First-principles data

Rh<sub>2</sub>VSn (space group Fm-3m) by r2SCAN meta-GGA -> conventional cell volume (16 atoms) 246.7 Å³
Os<sub>2</sub>Al<sub>2</sub>Si (space group P4/nmm) by r2SCAN meta-GGA -> conventional cell volume 134.1 Å³, number of formula units Z 2, volume per atom 13.41 Å³
Ba<sub>2</sub>Au (space group P-3m1) by GGA-PBEsol -> conventional cell volume 141.0 Å³, number of atoms in the cell 3
Ag<sub>4</sub>GeCS<sub>6</sub> (space group Cm) by GGA-PBE -> conventional cell volume 582.1 Å³, number of atoms in the cell 24